First-principles data

Q: What does r2SCAN give for orthorhombic Ca3Zn2In9 intermetallic in Immm?
A: The absorption cross section per unit volume of a small sphere in water from 400 to 700 nm is 11 μm²/μm³ and the absorption cross section per unit volume of a small sphere in water from 700 to 1350 nm is 3.7 μm²/μm³.